Simulation summary

At the DFT-r2SCAN level, BaMg3 [Cmcm] shows an ω_p of 3.36 eV, an RMS Fermi velocity of 4.70 ×10⁵ m/s, a ρλ of 21.7 ×10⁻¹⁶ Ω m², a minimum plasma energy ħω_p of 3.08 eV, a highest plasma frequency ω_p in any direction of 3.69 eV and an electrical resistivity times electron mean free path (ρ·λ) for transport along the best axis of 18.6 ×10⁻¹⁶ Ω m².

At the DFT-r2SCAN level, Sc2MgCu2 [P4/mbm] shows an ω_p of 3.90 eV, an RMS Fermi velocity of 3.13 ×10⁵ m/s, a ρλ of 11.4 ×10⁻¹⁶ Ω m², a minimum plasma energy ħω_p of 3.41 eV, a highest plasma frequency ω_p in any direction of 4.72 eV and an electrical resistivity times electron mean free path (ρ·λ) for transport along the best axis of 8.17 ×10⁻¹⁶ Ω m².

At the DFT-r2SCAN level, VFe6Sn [P4/mmm] shows an ω_p of 4.27 eV, an RMS Fermi velocity of 3.58 ×10⁵ m/s, a ρλ of 12.0 ×10⁻¹⁶ Ω m², a minimum plasma energy ħω_p of 3.40 eV, a highest plasma frequency ω_p in any direction of 4.65 eV and an electrical resistivity times electron mean free path (ρ·λ) for transport along the best axis of 10.9 ×10⁻¹⁶ Ω m².

At the DFT-r2SCAN level, NiRh2Zn3 [P-3m1] shows an ω_p of 5.52 eV, an RMS Fermi velocity of 6.15 ×10⁵ m/s, a ρλ of 11.1 ×10⁻¹⁶ Ω m², a minimum plasma energy ħω_p of 4.98 eV, a highest plasma frequency ω_p in any direction of 5.77 eV and an electrical resistivity times electron mean free path (ρ·λ) for transport along the best axis of 10.3 ×10⁻¹⁶ Ω m².

At the DFT-r2SCAN level, Sn3SbAs4 [Cmmm] shows an ω_p of 7.76 eV, an RMS Fermi velocity of 12.2 ×10⁵ m/s, a ρλ of 10.3 ×10⁻¹⁶ Ω m², a minimum plasma energy ħω_p of 7.71 eV, a highest plasma frequency ω_p in any direction of 7.80 eV and an electrical resistivity times electron mean free path (ρ·λ) for transport along the best axis of 10.1 ×10⁻¹⁶ Ω m².

At the DFT-r2SCAN level, Ca8Rh2Sn [C2/m] shows an ω_p of 2.18 eV, an RMS Fermi velocity of 3.00 ×10⁵ m/s, a ρλ of 33.9 ×10⁻¹⁶ Ω m², a minimum plasma energy ħω_p of 1.90 eV, a highest plasma frequency ω_p in any direction of 2.65 eV and an electrical resistivity times electron mean free path (ρ·λ) for transport along the best axis of 23.7 ×10⁻¹⁶ Ω m².

At the DFT-r2SCAN level, Ca2PdPt4Sn3 [P-4m2] shows an ω_p of 3.82 eV, an RMS Fermi velocity of 5.66 ×10⁵ m/s, a ρλ of 19.9 ×10⁻¹⁶ Ω m², a minimum plasma energy ħω_p of 3.81 eV, a highest plasma frequency ω_p in any direction of 3.84 eV and an electrical resistivity times electron mean free path (ρ·λ) for transport along the best axis of 19.5 ×10⁻¹⁶ Ω m².

According to DFT-r2SCAN, cubic BaBiO3 [Fm-3m] has an ω_p of 0.50 eV, an RMS Fermi velocity of 2.56 ×10⁵ m/s and a ρλ of 571 ×10⁻¹⁶ Ω m².

According to DFT-r2SCAN, NbFe2Ru [F-43m] has an ω_p of 2.83 eV, an RMS Fermi velocity of 3.53 ×10⁵ m/s, a ρλ of 24.6 ×10⁻¹⁶ Ω m² and a transport spin polarization of 49 %.

At the DFT-r2SCAN level, HoZn [Pm-3m] shows an ω_p of 4.45 eV, an RMS Fermi velocity of 4.09 ×10⁵ m/s and a ρλ of 11.4 ×10⁻¹⁶ Ω m².

According to DFT-r2SCAN, LaCuAl5 [P4/mmm] has an ω_p of 5.23 eV, an RMS Fermi velocity of 7.83 ×10⁵ m/s, a ρλ of 15.6 ×10⁻¹⁶ Ω m², a minimum plasma energy ħω_p of 4.31 eV, a highest plasma frequency ω_p in any direction of 5.63 eV and an electrical resistivity times electron mean free path (ρ·λ) for transport along the best axis of 14.0 ×10⁻¹⁶ Ω m².

At the DFT-r2SCAN level, ordered Hf1.5Zr1.5In [Pmmm] shows an ω_p of 3.39 eV, an RMS Fermi velocity of 3.64 ×10⁵ m/s, a ρλ of 16.1 ×10⁻¹⁶ Ω m², a minimum plasma energy ħω_p of 3.25 eV, a highest plasma frequency ω_p in any direction of 3.51 eV and an electrical resistivity times electron mean free path (ρ·λ) for transport along the best axis of 15.3 ×10⁻¹⁶ Ω m².

At the DFT-r2SCAN level, UPtGa [P-62m] shows an ω_p of 1.24 eV, an RMS Fermi velocity of 1.48 ×10⁵ m/s, a ρλ of 55.2 ×10⁻¹⁶ Ω m², a minimum plasma energy ħω_p of 1.14 eV, a highest plasma frequency ω_p in any direction of 1.28 eV and an electrical resistivity times electron mean free path (ρ·λ) for transport along the best axis of 51.7 ×10⁻¹⁶ Ω m².

At the DFT-r2SCAN level, MgZrAs [P4/nmm] shows an ω_p of 4.79 eV, an RMS Fermi velocity of 5.99 ×10⁵ m/s, a ρλ of 14.3 ×10⁻¹⁶ Ω m², a minimum plasma energy ħω_p of 4.08 eV, a highest plasma frequency ω_p in any direction of 5.10 eV and an electrical resistivity times electron mean free path (ρ·λ) for transport along the best axis of 12.3 ×10⁻¹⁶ Ω m².

According to DFT-r2SCAN, Fe5Si [P-3m1] has an ω_p of 5.19 eV, an RMS Fermi velocity of 4.34 ×10⁵ m/s, a ρλ of 10.3 ×10⁻¹⁶ Ω m², a minimum plasma energy ħω_p of 4.19 eV, a highest plasma frequency ω_p in any direction of 5.63 eV and an electrical resistivity times electron mean free path (ρ·λ) for transport along the best axis of 9.00 ×10⁻¹⁶ Ω m².

At the DFT-r2SCAN level, ordered CoAs0.5P0.5 [Pmn2_1] shows an ω_p of 3.69 eV, an RMS Fermi velocity of 4.52 ×10⁵ m/s, a ρλ of 17.4 ×10⁻¹⁶ Ω m², a minimum plasma energy ħω_p of 3.00 eV, a highest plasma frequency ω_p in any direction of 4.20 eV and an electrical resistivity times electron mean free path (ρ·λ) for transport along the best axis of 13.2 ×10⁻¹⁶ Ω m².

At the DFT-r2SCAN level, La8Ni2Ir [C2/m] shows an ω_p of 2.19 eV, an RMS Fermi velocity of 2.59 ×10⁵ m/s, a ρλ of 28.3 ×10⁻¹⁶ Ω m², a minimum plasma energy ħω_p of 1.91 eV, a highest plasma frequency ω_p in any direction of 2.33 eV and an electrical resistivity times electron mean free path (ρ·λ) for transport along the best axis of 25.3 ×10⁻¹⁶ Ω m².

According to DFT-r2SCAN, Ca2MgAl2 [Immm] has an ω_p of 4.36 eV, an RMS Fermi velocity of 6.09 ×10⁵ m/s, a ρλ of 17.0 ×10⁻¹⁶ Ω m², a minimum plasma energy ħω_p of 3.11 eV, a highest plasma frequency ω_p in any direction of 5.48 eV and an electrical resistivity times electron mean free path (ρ·λ) for transport along the best axis of 11.6 ×10⁻¹⁶ Ω m².

At the DFT-r2SCAN level, ScZrCu4Al2 [P4/mmm] shows an ω_p of 4.66 eV, an RMS Fermi velocity of 7.49 ×10⁵ m/s, a ρλ of 17.4 ×10⁻¹⁶ Ω m², a minimum plasma energy ħω_p of 4.64 eV, a highest plasma frequency ω_p in any direction of 4.66 eV and an electrical resistivity times electron mean free path (ρ·λ) for transport along the best axis of 17.4 ×10⁻¹⁶ Ω m².

At the DFT-r2SCAN level, Ba2Au7Sb [P-4m2] shows an ω_p of 3.68 eV, an RMS Fermi velocity of 6.48 ×10⁵ m/s, a ρλ of 25.1 ×10⁻¹⁶ Ω m², a minimum plasma energy ħω_p of 2.10 eV, a highest plasma frequency ω_p in any direction of 4.25 eV and an electrical resistivity times electron mean free path (ρ·λ) for transport along the best axis of 19.3 ×10⁻¹⁶ Ω m².

At the r2SCAN+rVV10 level, PdSn4P2 [P2/m] shows an ω_p of 3.33 eV, an RMS Fermi velocity of 6.52 ×10⁵ m/s, a ρλ of 31.9 ×10⁻¹⁶ Ω m², a minimum plasma energy ħω_p of 2.41 eV, a highest plasma frequency ω_p in any direction of 4.36 eV and an electrical resistivity times electron mean free path (ρ·λ) for transport along the best axis of 20.5 ×10⁻¹⁶ Ω m².

At the DFT-r2SCAN level, Cr2Pd9Cu [P4/mmm] shows an ω_p of 3.58 eV, an RMS Fermi velocity of 2.32 ×10⁵ m/s, a ρλ of 10.6 ×10⁻¹⁶ Ω m², a minimum plasma energy ħω_p of 3.08 eV, a highest plasma frequency ω_p in any direction of 3.81 eV and an electrical resistivity times electron mean free path (ρ·λ) for transport along the best axis of 9.46 ×10⁻¹⁶ Ω m².

At the DFT-r2SCAN level, Mg3Pd2Au3 [Pmmm] shows an ω_p of 6.29 eV, an RMS Fermi velocity of 8.71 ×10⁵ m/s, a ρλ of 12.0 ×10⁻¹⁶ Ω m², a minimum plasma energy ħω_p of 5.59 eV, a highest plasma frequency ω_p in any direction of 7.08 eV and an electrical resistivity times electron mean free path (ρ·λ) for transport along the best axis of 10.3 ×10⁻¹⁶ Ω m².

According to DFT-r2SCAN, Hf2MnCo2Al5 [P4/mbm] has an ω_p of 2.13 eV, an RMS Fermi velocity of 2.40 ×10⁵ m/s, a ρλ of 30.6 ×10⁻¹⁶ Ω m², a minimum plasma energy ħω_p of 2.08 eV, a highest plasma frequency ω_p in any direction of 2.24 eV and an electrical resistivity times electron mean free path (ρ·λ) for transport along the best axis of 25.8 ×10⁻¹⁶ Ω m².